{"formula": "K4SrP2S8", "sg": "Ibam", "xc": "r2SCAN+rVV10", "mean net atomic charge of K from Bader analysis [e]": 0.84, "mean net atomic charge of Sr from Bader analysis [e]": 1.56, "mean net atomic charge of P from Bader analysis [e]": 1.64, "mean net atomic charge of S from Bader analysis [e]": -1.02}
{"formula": "Ca2Ni6SiP", "sg": "R-3m, no. 166", "xc": "r2SCAN meta-GGA", "mean net atomic charge of Ca from Bader analysis [e]": 1.41, "mean net atomic charge of Ni from Bader analysis [e]": -0.38, "mean net atomic charge of Si from Bader analysis [e]": 0.16, "mean net atomic charge of P from Bader analysis [e]": -0.70}
{"formula": "C10H8ClCuN2S", "sg": "P-1, no. 2", "xc": "r2SCAN+rVV10", "mean net atomic charge of N from Bader analysis [e]": -1.31, "mean net atomic charge of H from Bader analysis [e]": 0.10, "mean net atomic charge of Cu from Bader analysis [e]": 0.65, "mean net atomic charge of C from Bader analysis [e]": 0.19, "mean net atomic charge of S from Bader analysis [e]": -0.08, "mean net atomic charge of Cl from Bader analysis [e]": -0.70}
{"formula": "HgAuI3", "sg": "P-1", "xc": "r2SCAN+rVV10", "mean net atomic charge of Hg from Bader analysis [e]": 0.45, "mean net atomic charge of Au from Bader analysis [e]": 0.02, "mean net atomic charge of I from Bader analysis [e]": -0.15}
{"formula": "Sr2Rh3Pt", "sg": "R-3m, no. 166", "xc": "r2SCAN meta-GGA", "mean net atomic charge of Sr from Bader analysis [e]": 1.31, "mean net atomic charge of Rh from Bader analysis [e]": -0.56, "mean net atomic charge of Pt from Bader analysis [e]": -0.93}
{"formula": "C18H24N6O6S2", "sg": "P-1, no. 2", "xc": "r2SCAN+rVV10", "mean net atomic charge of C from Bader analysis [e]": 0.16, "mean net atomic charge of H from Bader analysis [e]": 0.29, "mean net atomic charge of O from Bader analysis [e]": -1.41, "mean net atomic charge of N from Bader analysis [e]": -1.33, "mean net atomic charge of S from Bader analysis [e]": 3.39}
{"formula": "Gd4Zn5Ge6", "sg": "Cmc21, no. 36", "xc": "r2SCAN meta-GGA", "mean net atomic charge of Gd from Bader analysis [e]": 1.53, "mean net atomic charge of Zn from Bader analysis [e]": 0.12, "mean net atomic charge of Ge from Bader analysis [e]": -1.12}
{"formula": "TlVPS5", "sg": "C2/m, no. 12", "xc": "r2SCAN meta-GGA", "mean net atomic charge of Tl from Bader analysis [e]": 0.69, "mean net atomic charge of V from Bader analysis [e]": 1.60, "mean net atomic charge of P from Bader analysis [e]": 1.70, "mean net atomic charge of S from Bader analysis [e]": -0.80}
{"formula": "ZnBeS2", "sg": "Cm, no. 8", "xc": "r2SCAN meta-GGA", "mean net atomic charge of Zn from Bader analysis [e]": 0.95, "mean net atomic charge of Be from Bader analysis [e]": 1.68, "mean net atomic charge of S from Bader analysis [e]": -1.32}
{"formula": "SrCa2CdBr8", "sg": "P2/m", "xc": "r2SCAN+rVV10", "mean net atomic charge of Sr from Bader analysis [e]": 1.60, "mean net atomic charge of Ca from Bader analysis [e]": 1.57, "mean net atomic charge of Cd from Bader analysis [e]": 1.13, "mean net atomic charge of Br from Bader analysis [e]": -0.73}
{"formula": "Ba4BiP2", "sg": "I-42d", "xc": "r2SCAN+rVV10", "mean net atomic charge of Ba from Bader analysis [e]": 1.26, "mean net atomic charge of Bi from Bader analysis [e]": -1.52, "mean net atomic charge of P from Bader analysis [e]": -1.76}
{"formula": "BaRuV2O8", "sg": "P-3", "xc": "r2SCAN meta-GGA", "mean net atomic charge of Ba from Bader analysis [e]": 1.69, "mean net atomic charge of Ru from Bader analysis [e]": 2.05, "mean net atomic charge of V from Bader analysis [e]": 2.24, "mean net atomic charge of O from Bader analysis [e]": -1.03}
{"formula": "CaYRhGa", "sg": "Amm2, no. 38", "xc": "r2SCAN meta-GGA", "mean net atomic charge of Ca from Bader analysis [e]": 1.32, "mean net atomic charge of Y from Bader analysis [e]": 1.55, "mean net atomic charge of Rh from Bader analysis [e]": -1.88, "mean net atomic charge of Ga from Bader analysis [e]": -0.99}
{"formula": "Cu7Zn4Ga", "sg": "P-1", "xc": "r2SCAN meta-GGA", "mean net atomic charge of Cu from Bader analysis [e]": -0.12, "mean net atomic charge of Zn from Bader analysis [e]": 0.16, "mean net atomic charge of Ga from Bader analysis [e]": 0.19}
{"formula": "Sr2Pd6AuSb", "sg": "C2/m, no. 12", "xc": "r2SCAN meta-GGA", "mean net atomic charge of Sr from Bader analysis [e]": 1.46, "mean net atomic charge of Pd from Bader analysis [e]": -0.44, "mean net atomic charge of Au from Bader analysis [e]": -0.58, "mean net atomic charge of Sb from Bader analysis [e]": 0.31}
{"formula": "Y4Mg3Ag10", "sg": "Cmce, no. 64", "xc": "r2SCAN meta-GGA", "mean net atomic charge of Y from Bader analysis [e]": 1.69, "mean net atomic charge of Mg from Bader analysis [e]": 1.49, "mean net atomic charge of Ag from Bader analysis [e]": -1.12}
{"formula": "Sr2IrAu3Ga4", "sg": "P-4m2, no. 115", "xc": "r2SCAN meta-GGA", "mean net atomic charge of Sr from Bader analysis [e]": 1.43, "mean net atomic charge of Ir from Bader analysis [e]": -0.96, "mean net atomic charge of Au from Bader analysis [e]": -1.11, "mean net atomic charge of Ga from Bader analysis [e]": 0.35}
{"formula": "MnAu3", "sg": "I4/mmm, no. 139", "xc": "r2SCAN meta-GGA", "mean net atomic charge of Mn from Bader analysis [e]": 1.08, "mean net atomic charge of Au from Bader analysis [e]": -0.36}
{"formula": "Ag6RhF8", "sg": "R-3m, no. 166", "xc": "r2SCAN meta-GGA", "mean net atomic charge of Ag from Bader analysis [e]": 0.61, "mean net atomic charge of Rh from Bader analysis [e]": 1.71, "mean net atomic charge of F from Bader analysis [e]": -0.67}
{"formula": "Y3Sb2Se", "sg": "Immm, no. 71", "xc": "r2SCAN+rVV10", "mean net atomic charge of Y from Bader analysis [e]": 1.73, "mean net atomic charge of Sb from Bader analysis [e]": -1.83, "mean net atomic charge of Se from Bader analysis [e]": -1.54}
{"formula": "Y2HfTaN4", "sg": "P2/m, no. 10", "xc": "r2SCAN meta-GGA", "mean net atomic charge of Y from Bader analysis [e]": 1.77, "mean net atomic charge of Hf from Bader analysis [e]": 2.17, "mean net atomic charge of Ta from Bader analysis [e]": 2.10, "mean net atomic charge of N from Bader analysis [e]": -1.95}
{"formula": "BaSrMgAsP", "sg": "Cmc21", "xc": "r2SCAN+rVV10", "mean net atomic charge of Ba from Bader analysis [e]": 1.34, "mean net atomic charge of Sr from Bader analysis [e]": 1.37, "mean net atomic charge of Mg from Bader analysis [e]": 1.55, "mean net atomic charge of As from Bader analysis [e]": -2.12, "mean net atomic charge of P from Bader analysis [e]": -2.15}
{"formula": "C15H15N3OS", "sg": "P-1, no. 2", "xc": "r2SCAN+rVV10", "mean net atomic charge of C from Bader analysis [e]": 0.14, "mean net atomic charge of H from Bader analysis [e]": 0.15, "mean net atomic charge of O from Bader analysis [e]": -1.21, "mean net atomic charge of N from Bader analysis [e]": -1.00, "mean net atomic charge of S from Bader analysis [e]": -0.07}
{"formula": "K2CeUTe4", "sg": "P2/m, no. 10", "xc": "r2SCAN+rVV10", "mean net atomic charge of K from Bader analysis [e]": 0.79, "mean net atomic charge of Ce from Bader analysis [e]": 1.72, "mean net atomic charge of U from Bader analysis [e]": 1.73, "mean net atomic charge of Te from Bader analysis [e]": -1.26}
{"formula": "RbLu2CuSeS3", "sg": "Cmcm, no. 63", "xc": "r2SCAN meta-GGA", "mean net atomic charge of Rb from Bader analysis [e]": 0.80, "mean net atomic charge of Lu from Bader analysis [e]": 1.99, "mean net atomic charge of Cu from Bader analysis [e]": 0.40, "mean net atomic charge of Se from Bader analysis [e]": -1.13, "mean net atomic charge of S from Bader analysis [e]": -1.35}
{"formula": "Sr5Al5Sb", "sg": "P-6m2, no. 187", "xc": "r2SCAN meta-GGA", "mean net atomic charge of Sr from Bader analysis [e]": 1.25, "mean net atomic charge of Al from Bader analysis [e]": -0.83, "mean net atomic charge of Sb from Bader analysis [e]": -2.11}
{"formula": "Sr2Rh2Sn", "sg": "Fdd2", "xc": "r2SCAN meta-GGA", "mean net atomic charge of Sr from Bader analysis [e]": 1.31, "mean net atomic charge of Rh from Bader analysis [e]": -1.20, "mean net atomic charge of Sn from Bader analysis [e]": -0.21}
{"formula": "C6H11AlCl2O", "sg": "P-1, no. 2", "xc": "r2SCAN+rVV10", "mean net atomic charge of Al from Bader analysis [e]": 2.51, "mean net atomic charge of H from Bader analysis [e]": 0.01, "mean net atomic charge of C from Bader analysis [e]": 0.08, "mean net atomic charge of O from Bader analysis [e]": -1.48, "mean net atomic charge of Cl from Bader analysis [e]": -0.82}
{"formula": "Sr4Ni", "sg": "Cmce", "xc": "r2SCAN+rVV10", "mean net atomic charge of Sr from Bader analysis [e]": 0.65, "mean net atomic charge of Ni from Bader analysis [e]": -2.58}
{"formula": "AuPI3", "sg": "P-1, no. 2", "xc": "r2SCAN+rVV10", "mean net atomic charge of Au from Bader analysis [e]": 0.01, "mean net atomic charge of P from Bader analysis [e]": 0.21, "mean net atomic charge of I from Bader analysis [e]": -0.07}
{"formula": "Hf2Zr3Si4", "sg": "P21/c", "xc": "r2SCAN meta-GGA", "mean net atomic charge of Hf from Bader analysis [e]": 1.40, "mean net atomic charge of Zr from Bader analysis [e]": 1.25, "mean net atomic charge of Si from Bader analysis [e]": -1.64}
{"formula": "Pd5GeAs", "sg": "P4/mmm, no. 123", "xc": "r2SCAN meta-GGA", "mean net atomic charge of Pd from Bader analysis [e]": -0.12, "mean net atomic charge of Ge from Bader analysis [e]": 0.43, "mean net atomic charge of As from Bader analysis [e]": 0.16}